[DFT (r2SCAN)] IrZrY (Pnma): formation energy per atom = -0.83 eV/atom
[DFT (r2SCAN)] CuLaSrN2 (Cmce): formation energy per atom = -0.96 eV/atom
[SevenNet-l3i5 (machine-learned potential)] ZrCuSiAs-type ZnLaAsO: formation energy per atom = -1.89 eV/atom
[DFT (r2SCAN)] AlGaAu2Ca (P4/nmm): formation energy per atom = -0.66 eV/atom
[r2SCAN+rVV10] MgAgCsBr4 (P21/m): formation energy per atom = -1.42 eV/atom
[DFT (PBEsol)] RbBrCl2 (P63/mmc): formation energy per atom = -1.14 eV/atom [measured: RbBrCl2 (phase not stated): formation enthalpy = -116.2 kcal/mol (298 K)]
[DFT (LDA)] Zn2Be2STe3 (R3m) (remark: doubtful: it includes the strain energy of another functional's geometry): formation energy per atom = -0.47 eV/atom
[r2SCAN+rVV10] RbAg2Br4 (P42/mmc): formation energy per atom = -0.74 eV/atom
[SevenNet-l3i5 (machine-learned potential)] PdMn5 (P-62m): formation energy per atom = 0.07 eV/atom
[rev-vdW-DF2] TaIrSi (F-43m): formation energy per atom = -0.69 eV/atom
[DFT (r2SCAN)] Sr5RhAu2 (C2/c): formation energy per atom = -0.48 eV/atom
[SevenNet-l3i5 (machine-learned potential)] C15 Cr2Nb: formation energy per atom = -0.11 eV/atom [measured: formation enthalpy = -20.9 kJ/mol]
[r2SCAN+rVV10] MgBr2·9H2O (C2/c): formation energy per atom = -1.18 eV/atom
[DFT (r2SCAN)] ZnMgY (P-62m): formation energy per atom = -0.32 eV/atom
[DFT (r2SCAN)] PuCu2Na2S4 (C2/m): formation energy per atom = -1.23 eV/atom
[r2SCAN+rVV10] Bi4Se5 (P21/m): formation energy per atom = -0.39 eV/atom